Calculated properties

Task: estimate the DFT (r2SCAN) result for tetragonal Ag₂ScY [P4/mmm].
Answer: elastic stiffness C11 107 GPa, elastic stiffness C12 61.5 GPa, elastic stiffness C13 66.1 GPa, elastic stiffness C33 115 GPa, elastic stiffness C44 35.6 GPa and elastic stiffness C66 39.3 GPa

Q: What does DFT (r2SCAN) give for ZrCo6Si6 [P6/mmm]?
A: The elastic stiffness C11 is 390 GPa, the elastic stiffness C12 is 105 GPa, the elastic stiffness C13 is 118 GPa, the elastic stiffness C33 is 533 GPa and the elastic stiffness C44 is 131 GPa.

Task: estimate the r²SCAN+rVV10 result for triclinic Pr(NH₂SO₃)₃·2H₂O [P1̄].
Answer: elastic stiffness C45 -2.5 GPa, elastic stiffness C46 0.7 GPa and elastic stiffness C56 -5.0 GPa

Q: What does DFT (r2SCAN) give for monoclinic As₄CrNi₃ [P2/m]?
A: The elastic stiffness C44 is 45.0 GPa, the elastic stiffness C55 is 69.4 GPa, the elastic stiffness C66 is 76.0 GPa, the elastic stiffness C15 is -0.8 GPa, the elastic stiffness C25 is -1.9 GPa and the elastic stiffness C35 is 1.5 GPa.

Q: What does DFT (r2SCAN) give for monoclinic Ga₅In₄Zn [C2]?
A: The elastic stiffness C44 is 7.8 GPa, the elastic stiffness C55 is 11.8 GPa, the elastic stiffness C66 is 10.9 GPa, the elastic stiffness C15 is 6.5 GPa, the elastic stiffness C25 is 4.7 GPa and the elastic stiffness C35 is -7.9 GPa.

Q: What does r²SCAN+rVV10 give for trigonal La₃N₂ [P3̄m1]?
A: The elastic stiffness C11 is 130 GPa, the elastic stiffness C12 is 46.4 GPa, the elastic stiffness C13 is 29.3 GPa and the elastic stiffness C33 is 98.9 GPa.

Q: What does DFT (r2SCAN) give for orthorhombic Ca₅SrZn₆ [Cmmm]?
A: The elastic stiffness C11 is 72.7 GPa, the elastic stiffness C12 is 8.5 GPa, the elastic stiffness C13 is 23.5 GPa, the elastic stiffness C22 is 71.4 GPa, the elastic stiffness C23 is 24.7 GPa and the elastic stiffness C33 is 56.4 GPa.

Task: estimate the DFT (r2SCAN) result for rhombohedral Ga₂O₆SnSr [R3̄].
Answer: elastic stiffness C11 270 GPa, elastic stiffness C12 98.0 GPa, elastic stiffness C13 45.9 GPa, elastic stiffness C33 158 GPa, elastic stiffness C44 31.6 GPa and elastic stiffness C14 -1.2 GPa

Task: estimate the r²SCAN+rVV10 result for C12H12CoN2O6V2 [P-1].
Answer: elastic stiffness C11 21.7 GPa, elastic stiffness C12 19.5 GPa, elastic stiffness C13 10.6 GPa, elastic stiffness C22 47.0 GPa, elastic stiffness C23 27.5 GPa and elastic stiffness C33 51.7 GPa

Task: estimate the DFT (r2SCAN) result for orthorhombic BaCo₂Sn₈ [Cccm].
Answer: elastic stiffness C11 78.0 GPa, elastic stiffness C12 34.8 GPa, elastic stiffness C13 42.7 GPa, elastic stiffness C22 119 GPa, elastic stiffness C23 27.2 GPa and elastic stiffness C33 117 GPa

Q: What does DFT (r2SCAN) give for Zr3Pd4Ge4 [Immm]?
A: The elastic stiffness C11 is 248 GPa, the elastic stiffness C12 is 122 GPa, the elastic stiffness C13 is 107 GPa, the elastic stiffness C22 is 243 GPa, the elastic stiffness C23 is 104 GPa and the elastic stiffness C33 is 282 GPa.

Task: estimate the DFT (r2SCAN) result for orthorhombic Cu₆Pd₆Y [Immm].
Answer: elastic stiffness C11 233 GPa, elastic stiffness C12 118 GPa, elastic stiffness C13 113 GPa, elastic stiffness C22 242 GPa, elastic stiffness C23 112 GPa and elastic stiffness C33 268 GPa